YPt3O6 [Cmmm, orthorhombic]
functional: r2SCAN
net spin moment with SOC: 0.09 μB per formula unit

Ba3SnTeS4 [Cmcm, orthorhombic], V_Sn defect, under the most favorable growth conditions for the defect
functional: r²SCAN+rVV10 with HSE06 band edges
remark: further charges may be stable
formation energy with the Fermi level at midgap: 1.92 eV

MgCdTe2(30-1) [Cm, monoclinic], terminated by MgCdTe2 over MgCdTe2, from the bulk band edges
functional: r²SCAN+rVV10
surface electron affinity: 3.80 eV

trigonal germanium dioxide (10-10) on β-Mo2N (101)
functional: r²SCAN+rVV10
remark: this method missed its lab check
zero-frequency relative permittivity of the film in the normal direction: 6.46

wurtzite AlN [P63mc, hexagonal], C_N–Ca_Al pair
functional: r2SCAN
(0/-1) CTL above the VBM: 0.87 eV
(-1/-2) CTL above the VBM: 2.80 eV

Nb2AuGa [P4/mmm, tetragonal]
functional: r2SCAN
unsigned quadrupole coupling constant (QCC) of Ga: 35.2 MHz
highest NQR transition frequency for Ga: 17.6 MHz

Fm-3m HfN(100) on I4/mmm Rb2HgO2(001), fit 2
functional: r²SCAN+rVV10
shortest interfacial contact distance: 1.84 Å
dipole-induced potential shift at the interface: 1.36 eV

CrPd4Cu3 [P4/mmm]
functional: r2SCAN
magnetization M: 0.00 μB/atom

TiSn7O16 [Immm], F on O's site, site 8l at 0 0.19 0.12, in the growth that favours it most
functional: r²SCAN with HSE06 band edges
remark: further charges may be stable
formation energy with the Fermi level at midgap: -0.96 eV

YRuAl2 [Cmcm, orthorhombic]
functional: r2SCAN
lowest zone-center optical phonon frequency (negative if imaginary): 85.83 cm⁻¹

MnTiO4 [Cmmm, orthorhombic], temperature: 300
functional: Boltzmann equation in r²SCAN+U
remark: without scattering by spins
average lattice thermal conductivity at 300 K from the Boltzmann transport equation with r2SCAN+U: 24.24 W/(m K)
minimum over directions of the lattice thermal conductivity κl at 300 K from Boltzmann transport using r2SCAN with a Hubbard U correction: 18.07 W/(m K)
κ_lat anisotropy ratio (max/min) at 300 K from BTE calculations using r2SCAN with a Hubbard U correction: 1.88

I41/amd WB(001) on I4/m Hf5Te4(110)
functional: r²SCAN+rVV10
work of separation: 1.90 J m-2
shortest interfacial contact distance: 2.47 Å
work function difference (WB minus Hf5Te4): 1.13 eV